First-principles data

When Au4Cu2Ga [I4/mmm] is calculated with PBEsol, the unit cell volume (14 atoms) is 225.8 Å³.